First-principles data

r²SCAN gives Zr6Co5Ru in Cmmm an average QTAIM charge of Zr of 1.38 e, an average QTAIM charge of Co of -1.28 e and an average QTAIM charge of Ru of -1.90 e.

r2SCAN+rVV10 with HSE06 band edges predicts that Fd-3m Si (111) on Pnma SrCaGe (100) has a conduction band lineup (Si measured from SrCaGe) of 0.08 eV.

r2SCAN+rVV10 gives orthorhombic AlInBa2Se5(010) in Cmc21, orthorhombic (In termination above Se) a filled surface-state level above Ev of 0.55 eV and an isotropic part of the surface stress tensor (positive for tension) of 0.0 N/m.

r²SCAN gives orthorhombic Li2OHCl in Pnma, orthorhombic a calculated band gap of 5.86 eV.

r²SCAN gives HfRh8 in I4/mmm a bulk elastic modulus of 257 GPa.

N12 predicts that TaCr2Mn in F-43m (+2.4% biaxial strain in the (111) plane) has a lowest zone-centre optic mode frequency (negative when imaginary) of 224.6 cm-1.

r²SCAN gives orthorhombic Zn2RuLa in Pnma, orthorhombic an absorption cross section per particle volume (C_abs/V) for a small sphere immersed in water, 400 to 700 nm of 13 μm²/μm³ and an absorption cross section per particle volume (C_abs/V) for a small sphere immersed in water, 700 to 1350 nm of 4.8 μm²/μm³.

r2SCAN with HSE06 band edges predicts that the Ca(i) defect in orthorhombic PdCa2O4 in Pbam, orthorhombic (in equilibrium with the phases into which the crystal would decompose) (remark: further charges may be stable) has a defect formation energy of the 0 charge state for EF at the valence band edge of 3.94 eV.

r2SCAN + SOC predicts that CuAu-ordered In0.5Ga0.5P has an intrinsic σ/τ along the a axis at 900 K of 0.0014 ×10¹⁸ per Ω m s and a σc/τ (undoped, 900 K) of 0.0012 ×10¹⁸ per Ω m s.

HSEsol gives rhodochrosite (MnCO3) in R-3c, rhombohedral (remark: in its own antiferromagnetic order) a net magnetic moment μ of 0.00 μB/atom.

r2SCAN+rVV10 predicts that orthorhombic CrK2S4 in Pnma, orthorhombic has an E_hull of 110 meV/atom, a cohesive energy of the solid of 3.54 eV per atom and a theoretical density of 2.42 g/cm3.

vdW-DF-cx predicts that covellite CuS has a formation enthalpy of -0.22 eV per atom. Measurements on CuS (P63/mmc) find a formation enthalpy of -53 kJ/mol, or -0.275 eV/atom (hexagonal).

SevenNet-l3i5 (machine-learned potential) gives PbSnZn2S4 in R3m (remark: doubtful: it relaxed to a cell whose proportions differ from the given one's by over 8%; without LO-TO splitting) a maximum zone-center phonon frequency (no LO-TO splitting) of 283 cm-1.

r2SCAN+rVV10 predicts that orthorhombic Sr2SiSe4 in Pnma, orthorhombic has an average atomic basin volume of strontium from Bader analysis of 20.3 Å^3, an average atomic basin volume of silicon from Bader analysis of 8.4 Å^3 and an average atomic basin volume of selenium from Bader analysis of 42.2 Å^3.

r²SCAN gives tetragonal IrRh2Ta in P4/mmm, tetragonal an interband imaginary permittivity ε″ at 0.5 eV of 10, an interband imaginary permittivity ε″ at 0.75 eV of 16, an interband imaginary permittivity ε″ at 1 eV of 38, an interband imaginary permittivity ε″ at 1.25 eV of 41, an interband imaginary permittivity ε″ at 1.5 eV of 25 and an interband imaginary permittivity ε″ at 2 eV of 32.

HSE06 gives triclinic C15H14Br2O4 in P-1, triclinic a calculated minimum vertical gap between the valence and conduction bands of 3.43 eV and a calculated SOC-corrected band gap of 3.39 eV.